orthorhombic Co2MoTiSi2 (space group Pmc21, #26) by DFT-PBEsol → cell volume 148.6 Å³, number of atoms in the cell 12
trigonal ScGe2SbSe5 (space group P3m1, #156) by rev-vdW-DF2 → conventional cell volume 217.1 Å³, number of formula units Z 1
orthorhombic Ag2TlCsBr4 (space group I222, #23) by r2SCAN+rVV10 → unit-cell volume 535.4 Å³, number of formula units Z 2
monoclinic Al2GaYO6 (space group Cm, #8) by DFT-PBEsol → unit cell volume 223.9 Å³, number of atoms in the cell 20, volume per atom 11.19 Å³
anhydrite (calcium sulfate) (space group Cmcm, #63) by r2SCAN+rVV10 → unit cell volume 299.8 Å³, number of atoms in the cell 24
monoclinic ordered Sn0.2Si0.3Ge0.5 (space group Cm, #8) by GFN1-xTB (tight binding) → unit cell volume (20 atoms) 496.6 Å³, volume per atom 24.83 Å³
orthorhombic TiGeSi (space group Imm2, #44) by HISS → unit cell volume (Z = 2) 87.54 Å³
tetragonal PbMgY (space group I4/mmm, #139) by DFT-PBE → unit cell volume 320.9 Å³, number of formula units Z 4, volume per atom 26.74 Å³
tetragonal Fe7ZnN2 (space group I4/mmm, #139) by DFT-HSE06 → unit cell volume 230.6 Å³, number of atoms in the cell 20
NbSiC2 (space group P3m1) by MACE-MPA-0 (machine-learned potential) → conventional cell volume (16 atoms) 196.5 Å³
monoclinic MgSr2Cl6 (space group C2/m, #12) by MS-PBEl → cell volume V 500.2 Å³, number of atoms in the cell 18, volume per atom 27.79 Å³
BaMgTe2 (space group Pnma) by PET-OMAD-S (machine-learned potential) → conventional cell volume 569.8 Å³, number of formula units Z 4, volume per atom 35.61 Å³
monoclinic AlNi5Pt6 (space group C2/m, #12) by EAM (force field) → cell volume 313.0 Å³, number of formula units Z 2
AgNCO (space group R3m) by DFT-PBEsol → cell volume V (hexagonal axes, Z = 3) 174.9 Å³
cubic Fe2Nb (space group Fd-3m, #227) by PET-OMat-S (machine-learned potential) → cell volume V 317.3 Å³, number of atoms in the cell 24
tetragonal BiRuCeO (space group P4/nmm, #129) by DFT-r2SCAN (remark: doubtful: the cell isn't fully relaxed) → cell volume 161.9 Å³, number of atoms in the cell 8